Simulation summary

When LaNi<sub>2</sub>P<sub>2</sub> (I4/mmm, #139) is calculated with DFT (r2SCAN), the resistivity times mean free path along worst axis is 12.3 ×10⁻¹⁶ Ω m².
When Li<sub>Al</sub> in α-Al<sub>2</sub>O<sub>3</sub> (R-3c, #167) is calculated with PBE0, the transition level above valence band (0/-1) is 1.58 eV and the transition level above valence band (-1/-2) is 1.84 eV.
When C<sub>i</sub> in melt-quenched amorphous SrTiO (atomic ratio Sr:Ti:O = 20:20:60) is calculated with hybrid DFT (HSE06) (remark: this method missed its lab check; a learned potential made the glass; often inside a band), the standard deviation over sites of the vertical level above valence band (charge +3 to +4) is 1.39 eV and the standard deviation over sites of the vertical level above valence band (charge +2 to +3) is 0.40 eV.
When YPt<sub>2</sub>GaSi (P4/nmm, #129) is calculated with DFT (r2SCAN), the bulk modulus is 154 GPa.
When CsCdMn<sub>2</sub>Br<sub>8</sub> (P-3, #147) is calculated with r2SCAN+U+rVV10, the magnetisation is 0.28 T and the spin polarisation at Fermi level is 100 %.
We ran r2SCAN+rVV10 on C14H8F12FeP2 (C2/c) and found that its energy above hull is 457 meV/atom, its cohesive energy is 4.76 eV/atom and its density is 2.15 g/cm³.
We ran hybrid DFT (HSE06) on MnFeIn2 (Fm-3m) (remark: without LO-TO splitting) and found that its highest zone-center phonon is 164 cm⁻¹.
We ran DFT (r2SCAN) on Mg2HfZr3N6 (C2/m) and found that its states at Fermi level with spin-orbit coupling is 0.23 per eV per atom and its cohesive energy with spin-orbit coupling is 6.30 eV/atom.
When P3221 SiO2(01-11) on F-43m InP(110) is calculated with r2SCAN+rVV10 with HSE06 band edges, the valence offset (film less substrate) is -3.42 eV and the conduction offset (film less substrate) is 3.07 eV.
When Cu<sub>2</sub>Ga<sub>2</sub>Te<sub>3</sub>Se (C2, #5) is calculated with r2SCAN+rVV10, the quadrupole coupling size (Ga) is 2.80 MHz, the highest NQR line (Ga) is 1.57 MHz, the field gradient Vzz (Se) is -16.2 ×10²¹ V/m² and the field gradient's asymmetry (Se) is 0.80.
When Ni<sub>2</sub>Zn<sub>2</sub>Ge (P-3m1, #164) is calculated with DFT (r2SCAN), the elastic constant (C11) is 231 GPa, the elastic constant (C12) is 117 GPa, the elastic constant (C13) is 79.4 GPa, the elastic constant (C33) is 237 GPa, the elastic constant (C44) is 58.7 GPa and the elastic constant (C14) is -10.3 GPa.
When O vacancy in Ba2CaPd3O6 (Fmmm) (site 32p at 0.19 0.12 0.4, in the growth that favours it most) is calculated with r2SCAN with HSE06 band edges (remark: further charges may be stable), the formation energy with Fermi level in mid gap is 1.65 eV.
We ran DFT (PBEsol) on ZrGeO4 (Cmmm) (+1.5% biaxial strain in the (001) plane) and found that its lowest optical phonon at the zone centre (negative if imaginary) is 141.2 cm⁻¹, its mean electronic relative permittivity is 4.994 and its long-wavelength refractive index (mean over directions) is 2.235.
We ran r2SCAN+rVV10 on Sr<sub>2</sub>HgBr<sub>6</sub> (P2<sub>1</sub>/c, #14) and found that its energy above hull is 17 meV/atom, its cohesive energy is 3.28 eV/atom, its density is 5.20 g/cm³ and its formation energy with spin-orbit coupling is -1.775 eV/atom.
When KEr<sub>2</sub>Cu<sub>3</sub>Se<sub>5</sub> (Cmcm, #63) is calculated with hybrid DFT (HSE06) (remark: 4f levels left out), the calculated band gap is 1.95 eV.
We ran DFT (r2SCAN) on half-Heusler YPdSb and found that its density is 7.41 g/cm³, its energy above competing phases is -141 meV/atom and its cohesive energy is 4.83 eV/atom.
We ran DFT (r2SCAN) on TbCoSn<sub>2</sub> (P-1, #2) and found that its elastic constant (C11) is 132 GPa, its elastic constant (C12) is 44.3 GPa, its elastic constant (C13) is 66.3 GPa, its elastic constant (C22) is 114 GPa, its elastic constant (C23) is 56.6 GPa and its elastic constant (C33) is 153 GPa.
We ran DFT (r2SCAN) on Mg<sub>4</sub>AgZn<sub>2</sub> (R-3m, #166) and found that its states at the Fermi level per eV per atom of its element (Ag 4d) is 0.034 and its states at the Fermi level per eV per atom of its element (Zn 3d) is 0.003.
When Sc<sub>8</sub>C<sub>3</sub>NS<sub>4</sub> (R-3m, #166) is calculated with DFT (r2SCAN), the interband ε2 (3 eV) is 7.3 and the interband ε2 (5 eV) is 7.7.
We ran PET-OMat-S+D3(BJ) (machine-learned potential) on Ba2Au4Sn2SeS5Te2 (P1) and found that its lowest optical phonon at the zone centre (negative if imaginary) is 23.43 cm⁻¹.
We ran r2SCAN+rVV10 on KThMg2P2N (P4/nmm) and found that its magnetic moment is 0.00 μB per atom.
When melt-quenched amorphous In-doped SnO<sub>2</sub> (22 cation % In) is calculated with DFT (r2SCAN) (remark: a learned potential made the glass), the static dielectric constant is 15.167.
We ran DFT (r2SCAN) on TlF<sub>3</sub>(031) (Pnma, #62) (top layer Tl, then 2 F) and found that its surface energy is 0.54 J/m².
When La<sub>2</sub>Co<sub>5</sub>Si<sub>4</sub> (Fmmm, #69) is calculated with DFT (r2SCAN), the resistivity times mean free path along worst axis is 22.3 ×10⁻¹⁶ Ω m² and the spin polarisation of current is 64 %.